Calculated properties

Q: What does DFT-r2SCAN give for the (311) surface of C15 ZrIr2 (Zr-terminated, with 3 Ir beneath)?
A: The WF is 4.22 eV.

Q: What does DFT-r2SCAN give for the (001) surface of Ni4Ir3 (space group I4/mmm) (Ni-terminated, with Ir and Ni beneath)?
A: The WF is 4.66 eV.

Task: estimate the DFT-r2SCAN result for the (11-20) surface of K2GeSiB6 (space group R3m).
Answer: WF 3.74 eV

Q: What does DFT-r2SCAN give for the (0001) surface of Mo2N (space group P63/mmc)?
A: The WF is 5.57 eV.
Measurements on Mo2N (phase not stated) find a work function of 5.33 eV.